Pt$_{2}$Co$_{2}$GeSi$_{3}$ (space group Pm, #6) by DFT (PBEsol) -> cell volume 108.0 Å³, number of atoms in the cell 8